First-principles data

Within r2SCAN, Zr2Co2In (#127) is found to have a magnetization M of 0.00 Bohr magnetons per atom. Within r2SCAN, SrPtIn (#189) is found to have a Drude plasma frequency of 3.63 eV, an RMS Fermi velocity of 4.99 ×10⁵ m/s, a ρ0λ product of 21.0 ×10⁻¹⁶ Ω m², a minimum plasma frequency of 3.43 eV, a maximum plasma frequency of 4.00 eV and a ρλ product along the best axis of 17.4 ×10⁻¹⁶ Ω m². Within r2SCAN, InRe3N6 (#193) is found to have a crystal density of 10.65 g/cm3, a ΔE vs. competing phases of -87 meV atom⁻¹ and a cohesive energy of 5.47 eV/atom. Within r²SCAN+rVV10, Hf2Bi (#139) is found to have a ΔHf of -0.16 eV/atom. Within r²SCAN+rVV10, C12H11Fe2NO8S2 (P-1) is found to have a N 2p electron count per atom (filled states) of 3.2, an occupied N 2p band centre relative to the VBM of -4.48 eV, a H 1s electron count per atom (filled states) of 0.7, an occupied H 1s band centre relative to the VBM of -5.88 eV, a Fe 3d electron count per atom (filled states) of 6.9 and an occupied Fe 3d band centre relative to the VBM of -2.40 eV. Within r2SCAN, Zr5Fe2 (C2/c) is found to have an elastic stiffness constant C11 of 143 GPa, an elastic stiffness constant C12 of 66.2 GPa, an elastic stiffness constant C13 of 79.4 GPa, an elastic stiffness constant C22 of 135 GPa, an elastic stiffness constant C23 of 74.6 GPa and an elastic stiffness constant C33 of 133 GPa. CaGa2Al (#62) was studied in r2SCAN, where its elastic stiffness constant C44 equals 27.8 GPa, its elastic stiffness constant C55 equals 49.9 GPa and its elastic stiffness constant C66 equals 43.4 GPa. Within r²SCAN with HSE06 band edges, a crystalline Mo3AlN4 gate on a-ZrO2, with 7 interfacial O atoms per nm² (remark: a learned potential made the glass; doubtful) is found to have a hole barrier height of 2.887 eV. Rh6Cu5Sb (#65) was studied in r2SCAN, where its magnetization M equals 0.25 Bohr magnetons per atom. Fe5Sn (P-3m1) was studied in v2-sregTM, where its DOS within ~0.2 eV of EF equals 0.682 states/eV per atom, its spin polarization ratio near the Fermi energy equals -27.00 % and its maximum local spin moment equals 2.478 μB. LaPdIn (#62) was studied in r2SCAN, where its principal EFG component Vzz at the La site equals 7.97 ×10²¹ V/m², its asymmetry parameter of the electric field gradient at La equals 0.57, its magnitude of the La quadrupole coupling constant equals 39.7 MHz, its frequency of the uppermost La NQR line equals 8.22 MHz, its principal EFG component Vzz at the Pd site equals 15.7 ×10²¹ V/m² and its asymmetry parameter of the electric field gradient at Pd equals 0.06. MnCo4Ge6 (#121) was studied in r2SCAN, where its Mn 3d electron count per atom (filled states) equals 5.4, its Mn 3d-band center vs. EF (occupied states) equals -3.69 eV, its Co 3d electron count per atom (filled states) equals 8.1, its Co 3d-band center vs. EF (occupied states) equals -2.27 eV, its Ge 4s electron count per atom (filled states) equals 1.5 and its Ge 4s-band center vs. EF (occupied states) equals -9.16 eV. Within r²SCAN and r²SCAN+rVV10, CaY2Te2Se2 (#10) is found to have a static εr of 13.8. Within r2SCAN, HfRh5As (#123) is found to have an interband ε2 at 3 eV of 15 and an interband ε2 at 5 eV of 12. Within r2SCAN, PdFeOTe (P4/nmm) (at 4.5 GPa) (remark: doubtful: this method may have relaxed the cell to another structure than the given one) is found to have a V/N of 16.3 Å^3/atom. Within r2SCAN, NdOsSi3 (#107) is found to have a Drude plasma frequency of 4.27 eV, an RMS Fermi velocity of 5.94 ×10⁵ m/s, a ρ0λ product of 17.4 ×10⁻¹⁶ Ω m², a minimum plasma frequency of 3.85 eV, a maximum plasma frequency of 4.99 eV and a ρλ product along the best axis of 12.4 ×10⁻¹⁶ Ω m². Ni2PdP (#63) was studied in r2SCAN, where its ΔHf equals -0.49 eV/atom. PdCuAu5 (#65) was studied in r2SCAN, where its C_abs/V of a small sphere in water (400–700 nm) equals 25 μm²/μm³ and its C_abs/V of a small sphere in water (700–1350 nm) equals 4.9 μm²/μm³. Within LDA, BaPdMnGa (R3m) is found to have a DOS within ~0.2 eV of EF of 0.862 states/eV per atom, an average electron speed at the Fermi level of 2.271 10⁵ m/s, a spin polarization ratio near the Fermi energy of -39.21 % and a maximum local spin moment of 3.353 μB. HfTi3As2 (I4mm) was studied in r2SCAN, where its principal EFG component Vzz at the Hf site equals -18.0 ×10²¹ V/m², its asymmetry parameter of the electric field gradient at Hf equals 0.00, its magnitude of the Hf quadrupole coupling constant equals 1469 MHz and its frequency of the uppermost Hf NQR line equals 315 MHz. SrLaPd2In4 (#38) was studied in r2SCAN, where its elastic stiffness constant C11 equals 92.2 GPa, its elastic stiffness constant C12 equals 65.9 GPa, its elastic stiffness constant C13 equals 41.4 GPa, its elastic stiffness constant C22 equals 114 GPa, its elastic stiffness constant C23 equals 53.5 GPa and its elastic stiffness constant C33 equals 76.3 GPa. Within r2SCAN, Ir2ZnSi (P4/mmm) is found to have a Drude plasma frequency of 6.15 eV, an RMS Fermi velocity of 7.58 ×10⁵ m/s, a ρ0λ product of 11.6 ×10⁻¹⁶ Ω m², a minimum plasma frequency of 5.94 eV, a maximum plasma frequency of 6.55 eV and a ρλ product along the best axis of 8.29 ×10⁻¹⁶ Ω m². Antisite cadmium on the tellurium sublattice (Cd_Te) in ordered Mg0.5Cd0.5Te (#156) (Wyckoff position 1a (0, 0, 0.63)) was studied in DD-RSH-CAM, where its (-1/-2) charge transition level above the VBM equals 2.79 eV and its (-1/-2) charge transition level below the CBM equals 0.00 eV. ScAlCO (#186) was studied in DD-PBE0, where its calculated band gap equals 2.02 eV.